crystal; symmetry; case; functional; remark; ΔH_f [eV per atom]
ScGa2AlN4; Pmm2; -; r2SCAN+D3(BJ); -; -1.18
Co2La5Pd; I4/mcm; -; DFT-r2SCAN; -; -0.17
BiRu3SbTi2; R3m; 2 + 2 superlattice; MACE-MPA-0 (machine-learned potential); -; -0.39
Li2MgSi; P-43m; -; DFT-r2SCAN; -; -0.27
SrRhNiBiSb; P4/nmm; 1 + 1 superlattice; DFT-r2SCAN; -; -0.57
Ag3Au4Mg; I4/mmm; -; DFT-r2SCAN; -; -0.22
Ba3O4Pb; Amm2; -; DFT-PBEsol; -; -2.30
Fe3Pd; Immm; -; WC; doubtful: it includes the strain energy of another functional's geometry; 0.06
La3MnAlS7; P63; -; DFT-r2SCAN; not the ground state; -2.09
CaO3Sn; P2_1/c; -; DFT-r2SCAN; -; -2.45
AuBr4Cs5; I4/mmm; -; r2SCAN+rVV10; -; -1.66
Bi2ErLi3; P-3m1; -; PET-OMat-S (machine-learned potential); -; -0.63